{"compound": "CaMn2Fe14O24", "space_group": "C2/m, #12", "method": "r2SCAN+U", "magnetic moment [μB per atom]": 0.98}
{"compound": "Pu5S6", "space_group": "C2/m, #12", "method": "r²SCAN", "magnetic moment [μB per atom]": 2.54}